When LiCrN2 [No. 122] (j: 0.2, double counting: following, bands: r2scan, kelvin: 600) is calculated with r²SCAN+DMFT at 600 K with J = 0.2 eV, the DMFT magnetic-ion character of the band-edge states (lesser of the two edge values, 0 if there is no gap or a broad band defines it) is 0.00 %.

We ran r²SCAN+DMFT at 600 K on cubic perovskite BaNbO3 [No. 221] and found that its DMFT magnetic-ion character of the band-edge states (lesser of the two edge values, 0 if there is no gap or a broad band defines it) is 0.00 %.

When Ti6AuSb [No. 200] is calculated with PBEsol+DMFT at 600 K with a fixed double counting, the DMFT magnetic-ion character of the band-edge states (lesser of the two edge values, 0 if there is no gap or a broad band defines it) is 0.00 %.

We ran PBEsol+DMFT at 600 K with a fixed double counting on Mn2CuAl3 [No. 123] (double counting: fixed, bands: pbesol, kelvin: 600) and found that its DMFT magnetic-ion character of the band-edge states (lesser of the two edge values, 0 if there is no gap or a broad band defines it) is 0.00 %.

We ran r²SCAN+DMFT at 600 K with a fixed double counting on MgZr2Fe2 [P4/mbm] (double counting: fixed, bands: r2scan, kelvin: 600) and found that its DMFT magnetic-ion character of the band-edge states (lesser of the two edge values, 0 if there is no gap or a broad band defines it) is 0.00 %.

We ran PBEsol+DMFT at 600 K on NiSiB2O6 [No. 15] (double counting: following, bands: pbesol, kelvin: 600) and found that its DMFT magnetic-ion character of the band-edge states (lesser of the two edge values, 0 if there is no gap or a broad band defines it) is 85 %.